Q: What does PET-MAD-S 1.6 (machine-learned potential) give for orthorhombic Pd<sub>2</sub>Pt<sub>4</sub>Ge<sub>3</sub> (space group Amm2)?
A: The unit-cell volume (18 atoms) is 277.8 Å³.

Q: What does PBEsol give for tetragonal Ba<sub>2</sub>ZrTiO<sub>6</sub> (space group P4/mmm)?
A: The conventional cell volume is 137.2 Å³ and the number of formula units Z is 1.

Task: estimate the PBEsol result for cubic PdAuAgIn (space group F-43m).
Answer: unit cell volume 272.8 Å³, number of atoms in the cell 16 and volume per atom 17.05 Å³

Task: estimate the PBEsol result for AlBiFe2O6 (space group R3).
Answer: unit cell volume (hexagonal axes, 30 atoms) 324.3 Å³

Q: What does r2SCAN give for monoclinic RbHgAuSnTe<sub>4</sub> (space group C2)?
A: The unit cell volume (Z = 4) is 1228 Å³ and the volume per atom is 38.38 Å³.

Task: estimate the r2SCAN result for trigonal ZrCo<sub>2</sub>P<sub>2</sub> (space group P-3m1).
Answer: cell volume (5 atoms) 69.52 Å³ and volume per atom 13.90 Å³

Task: estimate the PET-OMat-S (machine-learned potential) result for Na2Sb2Se3S (space group Pm).
Answer: unit cell volume 205.8 Å³ and number of atoms in the cell 8

Q: What does PBEsol give for cubic TaCoAgAl (space group F-43m)?
A: The cell volume V (Z = 4) is 233.2 Å³.

Task: estimate the r2SCAN+rVV10 result for monoclinic C<sub>4</sub>H<sub>2</sub>N<sub>2</sub>NiO<sub>5</sub>S (space group P2<sub>1</sub>).
Answer: unit cell volume (60 atoms) 640.2 Å³

Task: estimate the MACE-MPA-0 (machine-learned potential) result for orthorhombic V<sub>6</sub>WPd (space group Cmmm).
Answer: conventional cell volume (16 atoms) 223.1 Å³ and volume per atom 13.95 Å³

Q: What does PBEsol give for trigonal CdHg<sub>5</sub>S<sub>2</sub>Te<sub>4</sub> (space group P3m1)?
A: The unit cell volume is 376.5 Å³ and the number of formula units Z is 1.

Q: What does PBE give for hexagonal HfWN<sub>2</sub> (space group P-6)?
A: The volume of the conventional unit cell (12 atoms) is 140.0 Å³.